Within r²SCAN+rVV10, copper indium titanium telluride (CuInTiTe3) [Cmcm, orthorhombic] is found to have a formation energy of -0.5 eV atom⁻¹.